DFT results

crystal & symmetry & functional & electric field gradient V$_{zz}$ at Sr [×10²¹ V/m²] & asymmetry parameter of the electric field gradient at Sr & magnitude of the Sr quadrupole coupling constant [MHz] & highest Sr NQR frequency [MHz] & electric field gradient V$_{zz}$ at Cu [×10²¹ V/m²] & asymmetry parameter of the electric field gradient at Cu \\
\hline
Sr₂HoCu₂GaO₇ & Ima2 & r2SCAN+U & -3.32 & 0.44 & 24.5 & 4.02 & -9.37 & 0.05 \\